Simulation summary

Rb3InSi5O12(OH)2 in #9 / DFT-HSE06 / computed electronic band gap 6.1 eV